Simulation summary

With r2SCAN+U, we obtain for MnFr2F6 (Fm-3m, No. 225) a unit cell volume of 766.4 Å³, a number of atoms in the cell of 36 and a volume per atom of 21.29 Å³. With PBE+U, we obtain for TiFeRbO4 (Imm2, No. 44) a volume of the conventional unit cell of 554.7 Å³ and a number of atoms in the cell of 28. Calculations on B2 AlRh (Pm-3m, No. 221) with r2SCAN+D4 yield a unit-cell volume of 26.14 Å³, a number of formula units Z of 1 and a volume per atom of 13.07 Å³. Calculations on InSc5N6 (C2/m, No. 12) with WC yield a volume of the conventional unit cell (Z = 2) of 275.4 Å³. With r2SCAN+rVV10, we obtain for UB2O6 (C2/c, No. 15) a conventional cell volume (36 atoms) of 447.8 Å³. Calculations on Mn4Cu3EuO12 (Im-3, No. 204) with r2SCAN+U yield a cell volume (Z = 2) of 384.8 Å³ and a volume per atom of 9.620 Å³. Calculations on InGa3N4 (I-42m) with hybrid DFT (HSE06) yield a unit cell volume (16 atoms) of 196.6 Å³ and a volume per atom of 12.29 Å³. With DFT (r2SCAN), we obtain for SnAg2CaS4 (I222, No. 23) a unit-cell volume of 379.3 Å³, a number of formula units Z of 2 and a volume per atom of 23.70 Å³. Calculations on TiRb2Br6 (Fm-3m, No. 225) with r2SCAN+rVV10 yield a unit cell volume of 1122 Å³ and a number of atoms in the cell of 36. With DFT-PBEsol, we obtain for MnCrHf2 (Fm-3m, No. 225) a unit cell volume (16 atoms) of 253.0 Å³. Calculations on Hf3ZrN4Cl4 (Cm) with SevenNet-l3i5+D3(BJ) (machine-learned potential) yield a conventional cell volume of 406.9 Å³ and a number of atoms in the cell of 24. With hybrid DFT (HSE06), we obtain for ZrCu4S4 (I-42m, No. 121) a unit cell volume of 340.2 Å³, a number of atoms in the cell of 18 and a volume per atom of 18.90 Å³. Calculations on 21R-SiC (R3m, No. 160) with PET-MAD-S 1.6 (machine-learned potential) yield a cell volume (hexagonal axes) of 434.7 Å³, a number of atoms in the cell of 42 and a volume per atom of 10.35 Å³. Calculations on L12 Ru3Nb with DFT-PBE yield a cell volume V of 58.98 Å³ and a number of formula units Z of 1. Calculations on H12CrP4Cl2I (C2/m, No. 12) with PET-OMat-S (machine-learned potential) yield a cell volume V of 796.9 Å³ and a number of atoms in the cell of 40. With DFT-PBE, we obtain for Sr2ZrHfO6 (I4/m) a unit cell volume of 282.3 Å³ and a number of formula units Z of 2. With PET-OMat-S (machine-learned potential), we obtain for Ti8Mo2CoNi (I4/mmm) a cell volume V of 369.7 Å³ and a number of atoms in the cell of 24. With SOGGA, we obtain for alpha-Li3BN2 a cell volume (Z = 2) of 109.7 Å³. With r2SCAN+rVV10, we obtain for Zn4SeS3 (P-43m) a cell volume V of 160.7 Å³, a number of atoms in the cell of 8 and a volume per atom of 20.09 Å³. With rMS-RPBEl, we obtain for Zn2AuCaSi (I4mm, No. 107) a conventional cell volume (Z = 2) of 190.2 Å³. Calculations on CuPt-ordered Ga2PAs (R3m, No. 160) with DFT-PBE yield a unit-cell volume (hexagonal axes) of 267.0 Å³, a number of formula units Z of 3 and a volume per atom of 22.25 Å³. Calculations on InScK2O4 (P2/m, No. 10) with r2SCAN+D3(BJ) yield a unit-cell volume (8 atoms) of 111.3 Å³. With SevenNet-l3i5 (machine-learned potential), we obtain for Nb2TiRuO8 (P2/m) a unit-cell volume (12 atoms) of 139.0 Å³. With r2SCAN+rVV10, we obtain for LaAsS (Pnma, No. 62) a volume of the conventional unit cell of 574.8 Å³, a number of atoms in the cell of 24 and a volume per atom of 23.95 Å³. With DFT-PBEsol, we obtain for InPdU (P-62m, No. 189) a unit cell volume of 187.6 Å³, a number of atoms in the cell of 9 and a volume per atom of 20.85 Å³. Calculations on Mo2S3Se (P3m1, No. 156) with PET-MAD-S 1.6+D3(BJ) (machine-learned potential) yield a cell volume V (6 atoms) of 110.7 Å³ and a volume per atom of 18.46 Å³. Calculations on BaCoSiO6 (P312) with SevenNet-l3i5 (machine-learned potential) (remark: not the ground state) yield a volume of the unit cell (Z = 1) of 120.8 Å³. With r2SCAN+U+rVV10, we obtain for Mo3CaF20 (P-1, No. 2) a conventional cell volume (24 atoms) of 331.4 Å³. Calculations on alpha-PbO2-type GeO2 (Pbcn, No. 60) with DFT-PBEsol yield a conventional cell volume (Z = 4) of 110.8 Å³. With PET-OMat-S (machine-learned potential), we obtain for Co5Pd4 (I4/mmm) a unit-cell volume (18 atoms) of 234.1 Å³ and a volume per atom of 13.00 Å³. Calculations on Ti3Zr3Si2P (P-62m, No. 189) with PET-OMat-S (machine-learned potential) yield a unit cell volume of 154.9 Å³ and a number of atoms in the cell of 9. With DFT (r2SCAN), we obtain for RbAsO2 (Pbcm, No. 57) a volume of the conventional unit cell (Z = 4) of 318.2 Å³.